Simulation summary

With MACE-MPA-0 (machine-learned potential), we obtain for CoRh4Al5 (P4/m) a lowest optical phonon at the zone centre (negative if imaginary) of 123.9 cm⁻¹.
Calculations on a missing zinc atom (v_Zn) in Cd2ZnS3 (Imm2) with r2SCAN with HSE06 band edges (remark: further charges may be stable) yield an emission width at 300 K (electron capture at charge -1) of 0.39 eV.
Calculations on free carriers (electrons) in AgSc(CO3)2 (C2/c) with HSE06 + spin-orbit coupling yield a Seebeck coefficient at 300 K (doping 1e+18 per cm³) of -510 μV/K, a Seebeck coefficient at 300 K (doping 1e+19 per cm³) of -317 μV/K, a Seebeck coefficient at 300 K (doping 1e+20 per cm³) of -162 μV/K and a Seebeck coefficient at 300 K (doping 1e+21 per cm³) of -87 μV/K.
Calculations on Na2Ni2USe4 (P-1) with r2SCAN yield a volume of 22 Å³ per atom.
With r2SCAN, we obtain for SrGeSe2 (Pmc21) (remark: signs depend on the cell's orientation) a second-harmonic coefficient (d31) of -65.6 pm/V, a second-harmonic coefficient (d33) of -22.3 pm/V and a second-harmonic coefficient (d32) of -5.65 pm/V.
Calculations on AlBNAs (Amm2) with optB88-vdW yield a mean electron mass of 0.56 electron masses.
With r2SCAN, we obtain for Pr3ReO8 (P21/c) a mean Bader charge (Pr) of 2.25 e, a mean Bader charge (Re) of 3.11 e and a mean Bader charge (O) of -1.23 e.
Calculations on Cu2Zn3Sb4O16 (P1) with r2SCAN+U yield a net moment of 0.0 μB per atom.
With rev-vdW-DF2, we obtain for rhombohedral Bi2Te3 (R-3m) (uniaxial [11-20] strain of -3%) a lowest optical phonon at the zone centre (negative if imaginary) of 40.56 cm⁻¹.
With r2SCAN+U, we obtain for NiCo2AsO6 (R3) a field gradient Vzz (Ni) of 0.174 ×10²¹ V/m², a field gradient's asymmetry (Ni) of 0.00, a quadrupole coupling size (Ni) of 0.683 MHz, a highest NQR line (Ni) of 0.342 MHz, a field gradient Vzz (As) of 1.42 ×10²¹ V/m² and a field gradient's asymmetry (As) of 0.00.
Calculations on La2AgZn3Al4 (P-4m2) with r2SCAN yield a width of hyperbolic range of 0.00 eV and a mean interband ε2 from 800 to 2500 nm of 28.
With r2SCAN, we obtain for MgGa14Sn (Amm2) a resistivity times mean free path along worst axis of 17.2 ×10⁻¹⁶ Ω m².